Hg1 Na2 S2 (C2/m, no. 12) / DFT (r2SCAN) / ΔE_f: -0.91 eV/atom
Al1 Cu2 Ti1 (Fm-3m, no. 225) / PET-OMAD-S (machine-learned potential) / bulk modulus: 132 GPa